First-principles data

C2H10As2N2O4 (space group C2/c), V_H defect, 8f (0.15, 0.19, 0.95), at equilibrium with the competing phases the host would decompose into by r²SCAN+rVV10 with HSE06 band edges -> formation energy ΔEf with the Fermi level at the center of the bandgap 0.89 eV